DFT results

At the r²SCAN level, Y3Pd7Au2 [#166] shows an energy above the convex hull of 164 meV per atom, an E_coh of 4.73 eV atom⁻¹, an electronic density of states at the Fermi level N(EF) of 0.41 per eV per atom, a Sommerfeld parameter γ from the bare DOS at EF of 11.5 mJ/(mol K²), a crystal density of 10.45 g cm⁻³ and a ΔHf (incl. SOC) of -0.736 eV atom⁻¹.

According to r²SCAN, NiRhPt14 [#38] has an energy above the convex hull of 40 meV per atom, an E_coh of 5.59 eV atom⁻¹, an electronic density of states at the Fermi level N(EF) of 1.39 per eV per atom, a Sommerfeld parameter γ from the bare DOS at EF of 52.6 mJ/(mol K²), a crystal density of 19.93 g cm⁻³ and a ΔHf (incl. SOC) of 0.009 eV atom⁻¹.